DFT results

1. Cd2SiO4 [No. 139]: HSE06 hybrid DFT unit cell volume 145.7 Å³, number of formula units Z 2
2. SnWO4 [No. 14]: r2SCAN meta-GGA unit cell volume (Z = 4) 350.9 Å³
3. CuSbTe2 [No. 166]: GGA-PBEsol unit cell volume (hexagonal axes, Z = 3) 294.4 Å³
4. MgTiF6 [R-3]: r2SCAN+D3(BJ)-ATM unit cell volume (hexagonal axes) 304.9 Å³, number of atoms in the cell 24
5. 1T-PtSe2 [P-3m1]: rVV10 unit cell volume 65.36 Å³, number of formula units Z 1
6. Ba2CuSi [No. 160]: r2SCAN+SOC unit cell volume (hexagonal axes) 445.3 Å³, number of atoms in the cell 12, volume per atom 37.10 Å³
7. FeB-type YCu [Pnma]: MACE-MPA-0 (machine-learned potential) unit cell volume 175.6 Å³, number of atoms in the cell 8
8. Nb2VN3 [C2/m]: r2SCAN meta-GGA unit cell volume 242.0 Å³, number of atoms in the cell 24
9. In5GaAsSb5 [No. 8]: PET-OMat-S (machine-learned potential) unit cell volume (24 atoms) 821.1 Å³, volume per atom 34.21 Å³
10. Sn2SSe [R-3m]: GGA-PBE unit cell volume (hexagonal axes) 316.6 Å³, number of formula units Z 3, volume per atom 26.38 Å³
11. Cs2AuF [No. 47]: r2SCAN+rVV10 unit cell volume (Z = 3) 397.1 Å³, volume per atom 33.09 Å³
12. PdMgF6 [No. 148]: DFT-LDA unit cell volume (hexagonal axes, Z = 3) 269.1 Å³, volume per atom 11.21 Å³
13. RbCu2I3 [Cmcm]: r2SCAN+rVV10 unit cell volume (Z = 4) 793.7 Å³, volume per atom 33.07 Å³
14. ScSnSe3 [No. 36]: r2SCAN+rVV10 unit cell volume 517.0 Å³, number of atoms in the cell 20, volume per atom 25.85 Å³
15. GdSc2B6 [No. 191]: r2SCAN meta-GGA unit cell volume 97.29 Å³, number of atoms in the cell 9
16. InBiF4 [No. 65]: GGA-PBEsol unit cell volume 254.6 Å³, number of formula units Z 2, volume per atom 21.22 Å³
17. Ni2GeSi [P21/m]: MACE-MPA-0 (machine-learned potential) unit cell volume 103.2 Å³, number of formula units Z 2
18. NbVO5 [Pmn21]: PET-OMAD-S+D3(BJ) (machine-learned potential) unit cell volume (14 atoms) 179.3 Å³
19. melilite-type Ca2MgGe2O7: r2SCAN meta-GGA unit cell volume 327.6 Å³, number of formula units Z 2
20. CsGeH3 [No. 160]: DFT-LDA unit cell volume (hexagonal axes) 254.3 Å³, number of formula units Z 3
21. Cs2LiMoF6 [No. 225]: HSE06 hybrid DFT unit cell volume (Z = 4) 661.1 Å³
22. CaAg2Ge2 [No. 139]: TM unit cell volume (Z = 2) 198.3 Å³
23. GaAlB2Sb4 [No. 8]: AM05 unit cell volume 373.0 Å³, number of formula units Z 2
24. Na2CaAl2SiO4(PO4)2 [No. 142]: r2SCAN meta-GGA unit cell volume 1600 Å³, number of formula units Z 8, volume per atom 10.00 Å³